DFT results

- BiCu2O2(AsO4) [Pnma], at 600 K: r2SCAN meta-GGA frequency below which phonons contribute 50% of κL 54 cm-1, frequency below which phonons contribute 90% of κL 367 cm-1
- TiAu2Al [P63/mmc]: PET-OMat-S (machine-learned potential) (remark: without LO-TO splitting) highest-frequency Γ mode without LO–TO splitting 291 cm-1
- orthorhombic Ba₅Ga₄Se₁₀ [Fmm2, orthorhombic]: r²SCAN+rVV10 shifted to the HSE06 gap refractive index at 589 nm for light polarized along a 2.65, nb(589 nm) 2.68, index of refraction along c at a wavelength of 589 nm 2.63
- tetragonal MnSiAl₂ [I4/mmm, tetragonal]: HSE06 hybrid DFT (remark: doubtful; without LO-TO splitting) highest-frequency Γ mode without LO–TO splitting 338 cm-1
- V2WTi2 [R-3m]: GGA-PBEsol resistivity–mean free path product in the basal plane 6.536 10⁻¹⁶ Ω m², ρ0 × λ (∥ c) 10.45 10⁻¹⁶ Ω m², ν (Hill average) 0.399, polycrystalline longitudinal elastic wave velocity vl 5.218 km s⁻¹, polycrystalline transverse sound velocity 2.143 km s⁻¹, θD from elastic constants 295.2 K
- monoclinic Na₂TiSb₂Se₆ [C2/m, monoclinic]: HSE06 hybrid DFT calculated VBM–CBM gap 0.87 eV
- trigonal La₂O₃(011̄1) on top of rhombohedral NaErS₂(101̄1), coincidence cell 3: r²SCAN+rVV10 ideal work of separation (W_sep) 1.34 J m⁻², minimum distance across the interface d_min 2.25 Å, interface dipole potential -1.51 eV
- orthorhombic Ba₂Si [Pnma, orthorhombic]: HSE06+SOC intrinsic charge-carrier density (ni, 300 K) 1.4e+16 cm⁻³, intrinsic charge-carrier density (ni, 600 K) 1.1e+18 cm⁻³, intrinsic charge-carrier density (ni, 900 K) 7.2e+18 cm⁻³
- rhombohedral CuO [R3m, rhombohedral], +1.6% (0001) biaxial strain: WC calculated VBM–CBM gap 0.00 eV
- orthorhombic FeCr₂IrO₈ [Cmmm, orthorhombic]: r²SCAN+U Fe 3d PDOS per atom integrated over occupied states 5.6, occupied Fe 3d band centre relative to EF -6.00 eV, Cr 3d PDOS per atom integrated over occupied states 4.0, occupied Cr 3d band centre relative to EF -3.06 eV, Ir 5d PDOS per atom integrated over occupied states 6.3, occupied Ir 5d band centre relative to EF -4.37 eV
- trigonal TaMo₃Ga₂C₂ [P3m1, trigonal]: r2SCAN meta-GGA rigidity modulus 102 GPa, Young's modulus 262 GPa, Poisson's ratio σ 0.28, volumetric mass density 9.72 g/cm^3, bulk modulus of elasticity 201 GPa, universal anisotropic index 0.89
- monoclinic Ca₂Fe₂N₃ [C2/m, monoclinic], uniaxially strained by -1.6% along [010]: r2SCAN meta-GGA maximum first-shell bond length around nitrogen 1.929 Å, average transverse strain 0.463 %
- orthorhombic Cu₃Mo₂O₉ [Pnma, orthorhombic], neutral vacant Cu site, 4a site (0, 0, 0), Cu-rich conditions: r2SCAN meta-GGA formation energy E_f 2.99 eV
- monoclinic Mg₃SnTe₄ [P2/c, monoclinic]: r²SCAN+rVV10 VBM-referenced center of mass of the occupied Te 5p partial DOS -2.75 eV
- Li5TlO4 [P42/nmc], interstitial Li: r²SCAN with HSE06 band edges (remark: further charges may be stable) unpaired electron number in the q = +1 state 0.00, unpaired electron number in the q = 0 state 1
- Hf4GaSb [P4/mcc]: r2SCAN meta-GGA Fermi-level density of states 0.39 per eV per atom
- trigonal TlAs₃O₈ [P3̄, trigonal]: HSE06 hybrid DFT calculated minimum direct energy gap 4.94 eV, volumetric mass density 5.08 g/cm^3, energy relative to the most stable decomposition products -2 meV per atom
- trigonal PtSe₂(0001) on top of face-centered cubic Au(111): r²SCAN+rVV10 ideal work of separation (W_sep) 0.95 J m⁻², minimum distance across the interface d_min 2.63 Å, work function of PtSe₂ minus that of Au -0.24 eV
- alpha-MnB₂O₄: r²SCAN+U mean Mn Bader volume 10.1 Å3, mean B Bader volume 1.1 Å3, mean O Bader volume 11.5 Å3
- orthorhombic Dy₃NSe₃ [Pnma, orthorhombic]: r2SCAN meta-GGA Vzz(N) -1.15 ×10²¹ V/m², quadrupole asymmetry parameter for nitrogen 0.31, magnitude of the N quadrupole coupling constant 0.568 MHz, highest zero-field quadrupole resonance frequency of the N nuclei 0.470 MHz
- orthorhombic Tb₃Rh₃Ga₈ [Immm, orthorhombic]: r2SCAN meta-GGA (remark: metallic, and in good metals electrons carry most of the heat) bulk-to-shear modulus ratio 1.89, vl 4.49 km s⁻¹, speed of sound (transverse waves) 2.50 km s⁻¹, vm 2.78 km s⁻¹, Debye temperature TD 317 K, minimum lattice thermal conductivity κ_min 0.77 W/m-K
- orthorhombic Fr₃CsBr₄Cl₄ [Amm2, orthorhombic]: B3PW91 (remark: doubtful: it includes the strain energy of another functional's geometry) excess enthalpy over a mechanical mixture of C2/m FrBrCl and C2/m CsBrCl -0.049 meV per atom
- trigonal TiNiB [P3̄m1, trigonal]: TPSS (remark: doubtful: it includes the strain energy of another functional's geometry) ΔHf -0.47 eV/atom
- monoclinic Sc₂Ti₃Si₄ [P2₁/c, monoclinic]: r2SCAN meta-GGA elastic constant C46 -6.4 GPa